First-principles data

- Li2O6TeTi (space group R3): PBEsol bulk modulus K 84 GPa
- AgHfS5Sr2 (space group Cmc21): r²SCAN V_zz(Ag) -8.28 ×10²¹ V/m², EFG asymmetry parameter η at the Ag site 0.31, V_zz(Hf) -10.1 ×10²¹ V/m², EFG asymmetry parameter η at the Hf site 0.57, modulus of the hafnium nuclear quadrupole coupling e²Qq/h 819 MHz, highest nuclear quadrupole resonance frequency of hafnium 170 MHz
- cadmoselite (CdSe), strained +3.38% in shear between [1-100] and [0001]: bond-order (force field) strain-induced change in total energy 1.722 meV per atom, shearing stress 0.628 GPa
- Ge4SiSn (space group Imm2), at 1.5 gigapascals: GFN1-xTB (tight binding) (remark: without LO-TO splitting) highest-frequency Γ mode without LO–TO splitting 346 cm⁻¹
- Au2Se4SnSr (space group I222): r2SCAN+rVV10 shifted to the HSE06 gap real part of the refractive index for E ∥ a at 589 nm 3.39, n_b(589 nm) 2.88, RI at 589 nm (along c) 3.39
- ScCrV2O6 (space group P1): r2SCAN+U shifted to the HSE06 gap photon energy at which the direct absorption coefficient reaches 1 μm⁻¹ 2.84 eV, theoretical E_onset − E_g 0.04 eV, photon energy at which the direct absorption coefficient reaches 10 μm⁻¹ 2.86 eV, optical absorption coefficient for vertical transitions at a wavelength of 589 nm 0.00 per μm, theoretical maximum power conversion efficiency of a 0.5 μm thick solar cell from direct absorption 6.1 %
- β-GaS (space group P63/mmc), temperature: 300, mass of: S, mass: 79.0: Boltzmann equation in r2SCAN+rVV10, with S's mass set to 79 relative coherence contribution to the lattice thermal conductivity at 300 K (BTE, r2SCAN, one element's mass changed) 0.16 %, four-phonon contribution to the total scattering rate of heat-carrying phonons at 300 K with one element's mass modified (BTE, r2SCAN) 11.5 %, phonon MFP at 50% κ_L accumulation at 300 K from the r2SCAN BTE with the atomic mass of one element modified 119.4 nm, κ_L along a at 300 K (BTE, r2SCAN, one element's mass modified) 34.21 W m-1 K-1, r2SCAN lattice thermal conductivity κ_lat in the b direction at 300 K from the Boltzmann transport equation with one element's mass altered 34.21 W m-1 K-1, lattice thermal conductivity along the c axis at 300 K (BTE, r2SCAN, one element's mass modified) 2.17 W m-1 K-1
- SrPd2SiP (space group I4mm): r²SCAN reflectance dip wavelength 480 nm, reflectivity at the dip wavelength 31 %
- Be2MgTe3 (space group Cc): r2SCAN+rVV10 rms displacement of Mg along the a axis at 298 K 0.118 Å, rms displacement u_rms of Mg along [010] at T = 298 K 0.116 Å, rms displacement of Mg along c at 298 K 0.123 Å, rms displacement of Be along the a axis at 298 K 0.112 Å, rms displacement u_rms of Be along [010] at T = 298 K 0.110 Å, rms displacement of Be along c at 298 K 0.111 Å
- CoIn2O4 (space group Fd-3m): r2SCAN+U Co-projected mean phonon frequency 192 cm⁻¹, In-projected mean phonon frequency 179 cm⁻¹, O-projected mean phonon frequency 426 cm⁻¹
- amorphous Zr0.6Ba0.4O1.6 on 4H-SiC: r2SCAN with hybrid band edges (remark: a learned potential made the glass) valence band offset (barrier for holes) 2.03 eV
- AlCo6Ge (space group P4/mmm): r²SCAN free-carrier plasma energy without interband screening 5.96 eV, minimum unscreened plasma energy over polarizations 5.74 eV, lowest bulk plasmon energy 18.25 eV, −Re(ε)/Im(ε) at a wavelength of 633 nm 0.41, fraction of incident sunlight absorbed by an opaque specimen 38 %, visible light transmittance of a 10 nm film 27 %
- Ti4ZnSn (space group C2/m): r²SCAN D(E_F) with spin-orbit interaction 0.49 per eV per atom
- BiK5O5 (space group C2/m): MACE-MPA-0 (machine-learned potential) modulus of rigidity (Hill average) 20.01 GPa, E_Hill 49.80 GPa, polycrystalline Poisson's ratio ν (Hill average) 0.245, polycrystalline longitudinal sound velocity 4.039 km/s, v_t (polycrystal) 2.348 km/s, θ_D from elastic constants 285.0 K
- PdTaTi2 (space group P4/mmm): r²SCAN free-carrier plasma energy without interband screening 5.25 eV, minimum unscreened plasma energy over polarizations 3.69 eV, lowest bulk plasmon energy 13.35 eV, −Re(ε)/Im(ε) at a wavelength of 633 nm 0.37, fraction of incident sunlight absorbed by an opaque specimen 36 %, visible light transmittance of a 10 nm film 25 %
- FePt5Sb (space group P4/mmm): r²SCAN electron occupation of the 3d subshell per iron atom 6.3, occupied Fe 3d band centre relative to E_F -4.34 eV, electron occupation of the 5d subshell per platinum atom 9.0, occupied Pt 5d band centre relative to E_F -3.62 eV, electron occupation of the 5s subshell per antimony atom 1.6, occupied Sb 5s band centre relative to E_F -10.71 eV